According to r²SCAN + SOC, ε-GaTe has a spin splitting of the valence band of 0.00 meV, a conduction-band spin splitting of 32 meV and a conduction-band spin-splitting coefficient α of 0.80 eV Å. At the DFT-LDA level, L10 AuCu (remark: doubtful) shows a mean Fermi velocity ⟨vF⟩ of 9.680 10⁵ m/s. At the DFT (r2SCAN) level, Pd8Sn2B in Immm shows an interband ε2 averaged over 800–2500 nm of 35. At the r²SCAN+rVV10 level, Cs5Ti2S6 in C2/c shows an E_VBM − E_VBM(opposite spin) of 1.44 eV and an onset of opposite-spin states above the bottom of the conduction band of 0.18 eV. At the DFT (r2SCAN) level, Nb2WRh9 in P4/mmm shows a N(EF) of 0.51 per eV per atom. At the PET-OMat-S (machine-learned potential) level, Zr2Co2Ag in P4/mbm shows a compression modulus of 128 GPa. At the r²SCAN+rVV10 level, C11H8FeN4O7 in P-1 shows a Pugh's ductility index (B/G) of 3.08, a longitudinal elastic wave velocity (vl) of 4.31 km s⁻¹, a transverse sound velocity of 2.05 km s⁻¹, an average elastic wave velocity vm of 2.31 km s⁻¹, a T_Debye of 307 K and a κph,min of 0.93 W/(m K). At the r²SCAN+U level, MgCoP2O7 in P-1 shows a DOS effective mass md* of the conduction band of 25 m0, a conduction band effective density of states Nc at 300 K of 3.2e+21 cm⁻³, an energy offset of the next same-spin conduction band of 0.01 eV, an effective hole mass of 16 m0, a hole DOS effective mass of 16 m0 and an effective density of states at the valence band edge at 300 K of 1.7e+21 cm⁻³. According to DFT (r2SCAN), Hf4FeCo3 in I4/mmm has a real relative permittivity (n² − k²) at 633 nm of 11 and an imaginary part of the relative permittivity at 633 nm of 15. According to mBEEF, ordered Ta0.5Nb0.5Co3Al2 in I4/mmm ((001)-plane biaxial strain: -1.5%) has a DOS near EF (about ±0.4 eV) of 0.451 states/eV per atom. According to PET-MAD-S 1.6 (machine-learned potential), In5GaAlAs7 in R3m has a Hill shear modulus of 29.01 GPa, a Hill Young's modulus EH of 76.18 GPa, an elastic stiffness c11 of 101.7 GPa, an elastic stiffness c12 of 50.14 GPa, an elastic stiffness c13 of 50.71 GPa and an elastic stiffness c33 of 105.1 GPa. According to r²SCAN+rVV10, K5BaI6 in C2/m has an avg. Bader charge (K) of 0.81 e, an avg. Bader charge (Ba) of 1.31 e and an avg. Bader charge (I) of -0.89 e. According to DFT (r2SCAN), CsSrNbO4 in P21/m has a zz component of the Cs electric-field-gradient tensor in its principal axis system of -8.24 ×10²¹ V/m², an EFG asymmetry (Cs) of 0.09, a magnitude of the Cs quadrupole coupling constant of 0.683 MHz, a highest ν_NQR(Cs) of 0.146 MHz, a zz component of the Sr electric-field-gradient tensor in its principal axis system of -2.45 ×10²¹ V/m² and an EFG asymmetry (Sr) of 0.89. At the DFT (r2SCAN) level, ordered In0.6Al0.4As in R-3m shows a DOS near EF (about ±0.2 eV) of 0.489 states/eV per atom. According to r²SCAN + SOC, Sc3HfCo8 in R3m has an orbital moment of Hf for c-axis magnetisation of -0.021 μB. According to PBEsol + SOC, TaMo3 in Immm has a (1/ρ)(dρ/dT) at 300 K of 0.38 % per K, a volume resistivity at 77 K of 0.53 μΩ-cm, a 8 nm wire resistivity at 300 K along the best of three axes of 13 μΩ-cm, a 300 K current-weighted mean free path of conduction electrons of 19 nm, a transport relaxation time τtr (Drude model, 300 K) of 20 fs and an electronic heat conductivity λe at 300 K by the Wiedemann–Franz–Lorenz law of 150 W/(m K).